At the r2SCAN meta-GGA level, CoHf$_2$SrP$_4$ (P$\bar{6}$m2) shows a cell volume V (Z = 1) of 149.8 Å³.
At the HSE06 hybrid DFT level, Sr3PbO4 (Pm-3m) shows a cell volume (Z = 1) of 137.8 Å³.
At the PET-OMat-S (machine-learned potential) level, Cu6InSn (Fm-3m) shows a cell volume of 460.8 Å³ and a number of formula units Z of 4.
According to vdW-DF-C09, CoIrRuNb (Pmmm) has a conventional cell volume of 54.50 Å³ and a number of atoms in the cell of 4.